| formula | symmetry | theory | result |
|---|---|---|---|
| C₈H₆FNO | P2₁, no. 4 | r2SCAN+rVV10 | ⟨q_Bader⟩(C) 0.29 e; ⟨q_Bader⟩(H) 0.16 e; ⟨q_Bader⟩(O) -1.27 e; ⟨q_Bader⟩(N) -1.35 e; ⟨q_Bader⟩(F) -0.70 e |
| Ag₃Bi₃SnSe₈ | R3̄m, no. 166 | r2SCAN+rVV10 | ⟨q_Bader⟩(Ag) 0.41 e; ⟨q_Bader⟩(Bi) 1.10 e; ⟨q_Bader⟩(Sn) 1.35 e; ⟨q_Bader⟩(Se) -0.73 e |
| Ba2InGaO5 | Cmc21 | r2SCAN meta-GGA | ⟨q_Bader⟩(Ba) 1.56 e; ⟨q_Bader⟩(In) 1.85 e; ⟨q_Bader⟩(Ga) 1.85 e; ⟨q_Bader⟩(O) -1.36 e |
| VW₅Cr₄ | P4/mmm, no. 123 | r2SCAN meta-GGA | ⟨q_Bader⟩(V) 0.76 e; ⟨q_Bader⟩(W) -0.35 e; ⟨q_Bader⟩(Cr) 0.24 e |
| ZnSnAs₂ (zinc tin arsenide) | P4̄m2, no. 115 | r2SCAN+rVV10 | ⟨q_Bader⟩(Zn) 0.57 e; ⟨q_Bader⟩(Sn) 0.83 e; ⟨q_Bader⟩(As) -0.70 e |
| La₂Ni₂Ge₃ | Cmcm, no. 63 | r2SCAN meta-GGA | ⟨q_Bader⟩(La) 1.41 e; ⟨q_Bader⟩(Ni) -0.26 e; ⟨q_Bader⟩(Ge) -0.77 e |
| TlIn₂IO₈ | Cmmm, no. 65 | r2SCAN meta-GGA | ⟨q_Bader⟩(Tl) 1.69 e; ⟨q_Bader⟩(In) 2.06 e; ⟨q_Bader⟩(I) 3.68 e; ⟨q_Bader⟩(O) -1.19 e |
| LaAgGaAl₂ | Imm2, no. 44 | r2SCAN meta-GGA | ⟨q_Bader⟩(La) 1.43 e; ⟨q_Bader⟩(Ag) -1.08 e; ⟨q_Bader⟩(Ga) -1.36 e; ⟨q_Bader⟩(Al) 0.51 e |
| Ti₂Ta₃B₆ | Cmmm, no. 65 | r2SCAN meta-GGA | ⟨q_Bader⟩(Ti) 1.41 e; ⟨q_Bader⟩(Ta) 1.17 e; ⟨q_Bader⟩(B) -1.06 e |
| VCrPt₃ | C2/c, no. 15 | r2SCAN meta-GGA | ⟨q_Bader⟩(V) 1.26 e; ⟨q_Bader⟩(Cr) 0.99 e; ⟨q_Bader⟩(Pt) -0.75 e |
| Sc₄Hf₂Zr | Immm, no. 71 | r2SCAN meta-GGA | ⟨q_Bader⟩(Sc) 0.64 e; ⟨q_Bader⟩(Hf) -1.62 e; ⟨q_Bader⟩(Zr) 0.69 e |
| FrAgGeF₆ | P312, no. 149 | r2SCAN meta-GGA | ⟨q_Bader⟩(Fr) 0.97 e; ⟨q_Bader⟩(Ag) 0.80 e; ⟨q_Bader⟩(Ge) 2.79 e; ⟨q_Bader⟩(F) -0.76 e |
| Zr₃NiIr₂ZnGa₂ | Amm2, no. 38 | r2SCAN meta-GGA | ⟨q_Bader⟩(Zr) 1.68 e; ⟨q_Bader⟩(Ni) -0.89 e; ⟨q_Bader⟩(Ir) -1.93 e; ⟨q_Bader⟩(Zn) -0.14 e; ⟨q_Bader⟩(Ga) -0.08 e |
| NdZn₂ | Imma, no. 74 | r2SCAN meta-GGA | ⟨q_Bader⟩(Nd) 1.35 e; ⟨q_Bader⟩(Zn) -0.68 e |
| AgCoInF6 | P-31c | r2SCAN+U | ⟨q_Bader⟩(Ag) 0.83 e; ⟨q_Bader⟩(Co) 1.54 e; ⟨q_Bader⟩(In) 2.18 e; ⟨q_Bader⟩(F) -0.76 e |
| Zr₃MnIr₂ | Cmmm, no. 65 | r2SCAN meta-GGA | ⟨q_Bader⟩(Zr) 1.50 e; ⟨q_Bader⟩(Mn) -0.60 e; ⟨q_Bader⟩(Ir) -1.96 e |